antiperovskite Ni3ZnC (-0.8% biaxial strain parallel to (001)) was studied in CHGNet 0.3.0 (machine-learned potential), where its wavenumber of the lowest-lying optical phonon at the Brillouin zone centre (negative if imaginary) equals -52.67 cm-1.

Within DFT-r2SCAN, orthorhombic K2N2SO5 (space group Pnma, no. 62) is found to have an n-type DOS effective mass of 12 m0, a conduction band effective density of states Nc at 300 K of 1.1e+21 cm^-3, a spacing of the two lowest CBs of 0.00 eV, a hole effective mass mh* of 9.5 m0, a valence band DOS mass of 11 m0 and an effective density of states for holes at T = 300 K of 8.6e+20 cm^-3.